DFT results

At the r2SCAN meta-GGA level, alpha-SrGeO3 shows a mean Bader effective charge QB of Sr of 1.67 e, a mean Bader effective charge QB of Ge of 2.42 e and a mean Bader effective charge QB of O of -1.36 e.
According to HISS, Al4P2BiSb (P-4m2) has an electron band mass of 0.25 m0.
At the r2SCAN meta-GGA level, CaHg4F12 (I4/mmm) shows a volume-normalised absorption cross-section of a small spherical particle in water over 400–700 nm of 9.5 μm²/μm³ and a volume-normalised absorption cross-section of a small spherical particle in water over 700–1350 nm of 29 μm²/μm³.
According to HSE06 hybrid DFT, triclinic PdTeSe3 (P-1, No. 2) has a theoretical smallest direct gap of 0.58 eV, a theoretical band-gap energy (incl. SOC) of 0.58 eV and a theoretical spin-orbit-corrected direct band-gap energy of 0.58 eV.
According to r2SCAN meta-GGA, CaAu2 (Imma) has a Drude plasma frequency in the a direction of 6.0 eV, a ħω_p,b of 4.6 eV and a c-axis plasma frequency of 5.4 eV.
According to r²SCAN+rVV10, CsTmS2 (P63/mmc) (remark: without LO-TO splitting) has a highest-frequency Γ mode without LO–TO splitting of 295 1/cm.
According to r2SCAN meta-GGA, monoclinic Ti2Sc2C3 (C2/m, No. 12) has an electron population outside the atomic regions per formula unit of 0.33.
At the r2SCAN meta-GGA level, tetragonal AgPt2La5 (I4/mcm, No. 140) shows a net magnetization of 0.15 μB/atom.
According to HSE06 hybrid DFT, orthorhombic WTiTa2Si4 (Pmm2, No. 25) has a V/N of 15.2 Å3/atom.
Measurements on ZnO (P63mc) find a cohesive energy of 174 kcal/mol. At the AFQMC level, zinc-blende ZnO shows an E_coh per atom of 3.780 eV atom⁻¹.
According to r²SCAN+rVV10, a vertical SnSe2/HfSeS heterostructure of monolayers has an interface binding energy of 13.06 meV/Å^2, an interface spacing of 3.382 Å and an interfacial dipole of -0.026 eV.
According to r²SCAN+rVV10 shifted to the HSE06 gap, monoclinic C18H14Cl2CoN2 (P2/c, No. 13) has a long-wavelength refractive index of 1.84, a high-frequency dielectric constant of 3.37, a 589 nm refractive index of 1.89, a long-wavelength Δn of 0.315, a birefringence value (Δn) at λ = 589 nm of 0.352 and an Abbe coefficient of 22.
At the r2SCAN meta-GGA level, monoclinic Ag4Cu (C2/m, No. 12) shows a bare conduction-electron plasma energy Ep of 8.56 eV, a minimum Drude plasma frequency over polarization directions of 8.37 eV, a negative of the ratio of the real to the imaginary part of the permittivity at 633 nm of 7.7, an αs (opaque sample) of 12 %, a daylight transmittance of a 10 nm film of 57 % and a bandwidth of hyperbolic dispersion of 0.00 eV.
At the HSE06 hybrid DFT level, orthorhombic W3Ge4Si2 (C222, No. 21) (remark: doubtful: it includes the strain energy of another functional's geometry) shows a ΔHf of 0.02 eV atom⁻¹.
At the r²SCAN with HSE06 band edges level, interstitial Ge in SrMgGe (Pnma) (in the growth that favours it most) shows an E_f(q = +2, EF = E_VBM) of 2.64 eV, an E_f(q = +1, EF = E_VBM) of 2.48 eV and an E_f(q = 0, EF = E_VBM) of 2.33 eV.
According to r2SCAN meta-GGA, orthorhombic BeSiAsP (I212121, No. 24) has a shear modulus of elasticity of 69.8 GPa, a Young's modulus of elasticity of 167 GPa, a lateral contraction ratio ν of 0.20, a density ρ of 3.34 g/cc, a bulk modulus B of 91.4 GPa and a universal anisotropy index A^U of 0.28.